Simulation summary

PBEsol+DMFT run on PbSnMnZr6 (P-6) finished: Sommerfeld parameter γ = 28.890 mJ/(mol K²)
r²SCAN run on In14AgMg (P4/mmm) finished: cohesive energy of the solid = 2.39 eV per atom, density of states at the Fermi energy = 0.35 per eV per atom, bare electronic specific heat coefficient γ = 13.4 mJ/(mol K²), D_calc = 7.20 g cm⁻³
r²SCAN run on hexagonal Laves phase Mg2Ho finished: E_hull = 0.0 meV per atom, density of states at the Fermi energy = 0.88 per eV per atom, bare electronic specific heat coefficient γ = 6.24 mJ/(mol K²), D_calc = 4.63 g cm⁻³
r²SCAN run on Pd5ZnSb (P4/mmm) finished: E_hull = 35 meV per atom, cohesive energy of the solid = 3.92 eV per atom, density of states at the Fermi energy = 0.31 per eV per atom, bare electronic specific heat coefficient γ = 5.11 mJ/(mol K²), D_calc = 10.36 g cm⁻³, ΔHf (incl. SOC) = -0.409 eV per atom
PET-OMAD-S (machine-learned potential) run on Ti2MoGa (Fm-3m) finished: softest optical mode frequency at q = 0 (negative if unstable) = 162.3 cm⁻¹, mean linear expansion coefficient α at room temperature = 8.495 ppm/°C, Grüneisen parameter at room temperature = 1.572, heat capacity at room temperature under constant pressure = 93.28 J/(mol K), standard entropy at 298.15 K = 116.88 J/(mol K)
r²SCAN run on Ti2AlTe4 (C2/m) finished: E_hull = 96 meV per atom, cohesive energy of the solid = 3.81 eV per atom, density of states at the Fermi energy = 0.43 per eV per atom, bare electronic specific heat coefficient γ = 7.07 mJ/(mol K²), D_calc = 5.90 g cm⁻³, ΔHf (incl. SOC) = -0.656 eV per atom
r²SCAN run on Ga2HfMg (P4/mmm) finished: softest optical mode frequency at q = 0 (negative if unstable) = 122.0 cm⁻¹, mean linear expansion coefficient α at room temperature = 12.92 ppm/°C, linear thermal expansion coefficient perpendicular to the c axis at room temperature = 15.95 ppm/°C, c-axis coefficient of thermal expansion (CTE) at room temperature = 6.877 ppm/°C, Grüneisen parameter at room temperature = 1.658, heat capacity at room temperature under constant pressure = 96.48 J/(mol K)
r²SCAN run on Zn2Zr6Hf (P-1) finished: E_hull = 113 meV per atom, cohesive energy of the solid = 4.87 eV per atom, density of states at the Fermi energy = 1.02 per eV per atom, bare electronic specific heat coefficient γ = 21.60 mJ/(mol K²), D_calc = 7.57 g cm⁻³, ΔHf (incl. SOC) = -0.042 eV per atom
r²SCAN run on Ta6CN2 (P-31m) finished: E_hull = 21 meV per atom, cohesive energy of the solid = 8.12 eV per atom, density of states at the Fermi energy = 0.30 per eV per atom, bare electronic specific heat coefficient γ = 6.30 mJ/(mol K²), D_calc = 15.46 g cm⁻³, ΔHf (incl. SOC) = -0.914 eV per atom
PBEsol+DMFT run on Ti2Ge (I4/mcm) finished: Sommerfeld parameter γ = 4.116 mJ/(mol K²)
r²SCAN run on Ga2Rh2Ca (P4/nmm) finished: E_hull = 14 meV per atom, cohesive energy of the solid = 4.49 eV per atom, density of states at the Fermi energy = 0.33 per eV per atom, bare electronic specific heat coefficient γ = 3.90 mJ/(mol K²), D_calc = 7.09 g cm⁻³
r²SCAN run on PdRhLaSbAs (P4/nmm) finished: E_hull = 0.0 meV per atom, cohesive energy of the solid = 4.85 eV per atom, density of states at the Fermi energy = 0.39 per eV per atom, bare electronic specific heat coefficient γ = 4.60 mJ/(mol K²), D_calc = 8.74 g cm⁻³, ΔHf (incl. SOC) = -1.066 eV per atom
r²SCAN run on CuAgAs2O6 (C2/c) finished: CV,m at 50 K = 59 J/(mol K), CV,m at 100 K = 107 J/(mol K), CV,m at 200 K = 162 J/(mol K), CV,m at 298 K = 193 J/(mol K), CV,m at 600 K = 230 J/(mol K), CV,m at 1000 K = 242 J/(mol K)
PBEsol+DMFT run on Ba3TaTi2O9 (P-3m1) finished: Sommerfeld parameter γ = 14.06 mJ/(mol K²)
PBEsol+DMFT run on MoTaSe2Te2 (P3m1), ε_biax = -1.6% in the (0001) plane finished: Sommerfeld parameter γ = 11.052 mJ/(mol K²)
r²SCAN+U run on NiCuBiO4 (Imma) finished: E_hull = 159 meV per atom, density of states at the Fermi energy = 0.17 per eV per atom, bare electronic specific heat coefficient γ = 2.87 mJ/(mol K²), D_calc = 7.66 g cm⁻³, ΔHf (incl. SOC) = -0.895 eV per atom